First-principles data

compound & symmetry & functional & remark & result \\
\hline
tetragonal Ag$_4$Pd$_2$Sr & I4/mmm, #139 & r²SCAN & - & field gradient Vzz (Sr) 0.51 ×10²¹ V/m²; field gradient's asymmetry (Sr) 0.00; quadrupole coupling size (Sr) 3.73 MHz; highest NQR line (Sr) 0.621 MHz; field gradient Vzz (Pd) -3.66 ×10²¹ V/m²; field gradient's asymmetry (Pd) 0.00 \\
La3InS6 & P21212 & r²SCAN & signs depend on the cell's orientation & piezoelectric stress coefficient (e14) -0.14 C/m²; piezoelectric stress coefficient (e25) -0.11 C/m²; piezoelectric stress coefficient (e36) -0.32 C/m² \\